First-principles data

PBE0 gives a pair made of substitutional scandium on the hafnium site and substitutional scandium on the hafnium site in orthorhombic hafnium dioxide (HfO2) in No. 29 an E_bind for (Sc_{Hf}–Sc_{Hf})[0] from Sc_{Hf}[0] + Sc_{Hf}[0] (energy released on pairing) of 1.04 eV and an E_bind for (Sc_{Hf}–Sc_{Hf})[2-] from Sc_{Hf}[-] + Sc_{Hf}[-] (energy released on pairing) of -0.16 eV.